Calculated properties

Formula; Symmetry; Functional; Result
indium gallium sulfide InGaS₂; P2₁/m; DFT (r2SCAN); "unit cell volume 199.4 Å³; number of atoms in the cell 8; volume per atom 24.93 Å³"
FeAsS; P2₁/c; rev-vdW-DF2; "unit cell volume 173.9 Å³; number of formula units Z 4"
Ba3AgSbO6; R-3c; DFT (r2SCAN); "unit cell volume (hexagonal axes) 1111 Å³; number of formula units Z 6"
scandium aluminum nitride Sc₂AlN₃; Immm; DFT-PBEsol; "unit cell volume 123.4 Å³; number of formula units Z 2"
SrPd2In5; Immm; DFT (r2SCAN); "unit-cell volume (Z = 2) 377.8 Å³; volume per atom 23.61 Å³"
L12 Pt₃Zn; Pm3̄m; DFT-PBE; "cell volume 60.79 Å³; number of formula units Z 1"
BiPoF; R-3m; vdW-DF-cx; "volume of the conventional unit cell (hexagonal axes) 485.1 Å³; number of atoms in the cell 18"
BaSrCaAg₃O₆; Cm; DFT (LDA); "volume of the conventional unit cell (Z = 2) 344.3 Å³; volume per atom 14.34 Å³"
CaB4O7; P41212; hybrid DFT (HSE06); "unit cell volume 386.9 Å³; number of atoms in the cell 48"
spinel ZnIn₂O₄; -; WC; "cell volume 709.9 Å³; number of atoms in the cell 56"
Fe₁₃Mn₃ intermetallic; P4/mmm; DFT-PBEsol; "cell volume 172.0 Å³; number of formula units Z 1"
LuMgBC₂; R3m; DFT (r2SCAN); "volume of the conventional unit cell (hexagonal axes) 200.7 Å³; number of formula units Z 3"
Pb4CdTe5; I4/mmm; r²SCAN+rVV10; volume of the unit cell (Z = 2) 659.2 Å³
NaRaAgAs2; F222; DFT-PBEsol; "conventional cell volume 494.1 Å³; number of atoms in the cell 20"
HfPt₃Zn₂ intermetallic; P3̄m1; DFT (r2SCAN); unit cell volume (Z = 2) 187.4 Å³
CaBi2SnO6; R3; DFT (r2SCAN); cell volume V (hexagonal axes, 30 atoms) 445.0 Å³
alpha-Li₂O; -; SCAN; "cell volume 95.28 Å³; number of atoms in the cell 12"
cesium barium chloride CsBaCl₃; P4/mbm; BEEF-vdW; "volume of the conventional unit cell (Z = 2) 422.2 Å³; volume per atom 42.22 Å³"
CrSnSbO₆; P4₂nm; r²SCAN+U; "unit cell volume 202.1 Å³; number of atoms in the cell 18"
ZrPt₃ intermetallic; R3̄m; MS2; "unit cell volume (hexagonal axes, 48 atoms) 765.6 Å³; volume per atom 15.95 Å³"
Rh6Al6Si2Ge; R-3; hybrid DFT (HSE06); "volume of the unit cell (hexagonal axes, Z = 3) 667.4 Å³; volume per atom 14.83 Å³"
Ni₃V(PO₄)₄; Pm; r²SCAN+U; "unit cell volume 263.3 Å³; number of formula units Z 1"
Ti₂PdRhZn₂In₂; P4̄m2; hybrid DFT (HSE06); "unit cell volume (8 atoms) 129.0 Å³; volume per atom 16.12 Å³"
Hg₄STe₃; Pmm2; PBEsol+D3; "volume of the conventional unit cell 250.3 Å³; number of formula units Z 1"
Mg₂SeTe; P4/mmm; N12; "unit cell volume 91.12 Å³; number of formula units Z 1; volume per atom 22.78 Å³"
fcc Ca; Fm3̄m; r²SCAN+D3(BJ); "conventional cell volume 169.0 Å³; number of atoms in the cell 4"
Ac₂Sc₄O₈IBr; I4/mmm; MACE-MPA-0+D3(BJ) (machine-learned potential); "unit cell volume 546.6 Å³; number of formula units Z 2; volume per atom 17.08 Å³"
neodymium copper oxide Nd₄Cu₅O₁₁; C2/m; r²SCAN+U; unit cell volume (40 atoms) 528.8 Å³
indium gallium arsenide InGa₂As₃; Cm; SevenNet-l3i5 (machine-learned potential); unit cell volume (Z = 4) 616.8 Å³
MgCdY₆Al₄ intermetallic; P4/mmm; DFT-PBEsol; "volume of the unit cell 284.0 Å³; number of atoms in the cell 12"
tin germanide SnGe₂; Imma; DFT-PBEsol; "cell volume 318.7 Å³; number of formula units Z 4; volume per atom 26.56 Å³"
Cs₂GeCl₅I; I4mm; AM05; "unit cell volume 606.2 Å³; number of formula units Z 2"